DFT results

ordered RuSb0.5As1.5 (Pm) was studied in r2SCAN + SOC (remark: The undoped crystal's own electrons and holes change the coefficient by 10 μV/K or more up to 10¹⁹ per cm³ at 600 K and up to 10²⁰ at 900 K, and the second set's often at heavier doping and lower temperature too. Those values hang on the gap, and on giving electrons and holes the same relaxation time. r2SCAN usually makes a gap too narrow. HSE06 gives these bands a gap of 0.64 eV), where its conductivity-to-relaxation-time ratio (undoped, most conductive direction, 300 K) equals 0.0094 ×10¹⁸ per Ω m s, its conductivity-to-relaxation-time ratio (undoped, most conductive direction, 600 K) equals 0.60 ×10¹⁸ per Ω m s, its conductivity-to-relaxation-time ratio (undoped, most conductive direction, 900 K) equals 2.9 ×10¹⁸ per Ω m s, its intrinsic conductivity per relaxation time σ/τ at room temperature along the second most conductive axis equals 0.0065 ×10¹⁸ per Ω m s, its intrinsic conductivity per relaxation time σ/τ at 600 K along the second most conductive axis equals 0.45 ×10¹⁸ per Ω m s and its intrinsic conductivity per relaxation time σ/τ at 900 K along the second most conductive axis equals 2.5 ×10¹⁸ per Ω m s.
CuSrAs (P6_3/mmc) was studied in r2SCAN + SOC (remark: The undoped crystal's own electrons and holes change the coefficient by 10 μV/K or more up to 10¹⁹ per cm³ at 300 K, up to 10¹⁹ at 600 K and up to 10²⁰ at 900 K, and the second set's often at heavier doping and lower temperature too. Those values hang on the gap, and on giving electrons and holes the same relaxation time. r2SCAN usually makes a gap too narrow. HSE06 gives these bands a gap of 0.49 eV), where its undoped conductivity σ along lattice vector a divided by scattering time τ at room temperature equals 0.82 ×10¹⁸ per Ω m s, its undoped conductivity σ along lattice vector a divided by scattering time τ at 600 K equals 4.3 ×10¹⁸ per Ω m s, its undoped conductivity σ along lattice vector a divided by scattering time τ at 900 K equals 10 ×10¹⁸ per Ω m s, its ratio of c-axis electrical conductivity to relaxation time at room temperature without doping equals 0.15 ×10¹⁸ per Ω m s, its ratio of c-axis electrical conductivity to relaxation time at 600 K without doping equals 0.85 ×10¹⁸ per Ω m s and its ratio of c-axis electrical conductivity to relaxation time at 900 K without doping equals 2.0 ×10¹⁸ per Ω m s.
CdInSbTe (R3m) was studied in HSE06 + SOC, where its undoped conductivity σ along lattice vector a divided by scattering time τ at room temperature equals 1.8e-05 ×10¹⁸ per Ω m s, its undoped conductivity σ along lattice vector a divided by scattering time τ at 600 K equals 0.011 ×10¹⁸ per Ω m s, its undoped conductivity σ along lattice vector a divided by scattering time τ at 900 K equals 0.12 ×10¹⁸ per Ω m s, its ratio of c-axis electrical conductivity to relaxation time at room temperature without doping equals 1e-05 ×10¹⁸ per Ω m s, its ratio of c-axis electrical conductivity to relaxation time at 600 K without doping equals 0.0069 ×10¹⁸ per Ω m s and its ratio of c-axis electrical conductivity to relaxation time at 900 K without doping equals 0.078 ×10¹⁸ per Ω m s.
Within HSE06 + SOC, ordered ZnTe0.2Se0.8 (R3m) is found to have an undoped conductivity σ along lattice vector a divided by scattering time τ at 600 K of 3.7e-05 ×10¹⁸ per Ω m s, an undoped conductivity σ along lattice vector a divided by scattering time τ at 900 K of 0.0027 ×10¹⁸ per Ω m s, a ratio of c-axis electrical conductivity to relaxation time at 600 K without doping of 2.4e-05 ×10¹⁸ per Ω m s and a ratio of c-axis electrical conductivity to relaxation time at 900 K without doping of 0.0017 ×10¹⁸ per Ω m s.